compound; theory; binding energy Eb [meV]; rms radius r_rms [nm]
GaP:Mg ([Mg] = 1.2×10¹⁶ cm⁻³, ε = +0.44%); effective-mass theory with HSE06 parameters and dopant level; 45.2; 2.49